DFT results

Crystal  Symmetry  Theory  Result
intermetallic NiSn2  Pnnm  AM05  unit cell volume 122.2 Å³; number of formula units Z 2; volume per atom 20.37 Å³
MoCo5PtAl  Amm2  PBEsol  unit cell volume 187.1 Å³; number of formula units Z 2